Computed values

crystal, symmetry, functional, unit-cell volume [Å³], number of atoms in the cell
AlGaAuP₃, P3m1, PBE, 128.2, 6